Computed values

[r²SCAN] ferroelectric CsH2PO4: hole mass (along b) = 3.5 m_e, hole mass (along a) = 16 m_e
[r2SCAN+rVV10] C24H19NO5S (P1): hole mass (along a) = 4.8 m_e
[r²SCAN] CdB5O7F3 (Cmc2_1): hole mass (along c) = 2.9 m_e, hole mass (along a) = 6.5 m_e, hole mass (along b) = 8.2 m_e
[r2SCAN+rVV10] C10H12Br6N4O (Fdd2): hole mass (along c) = 5.8 m_e, hole mass (along b) = 9.1 m_e, hole mass (along a) = 31 m_e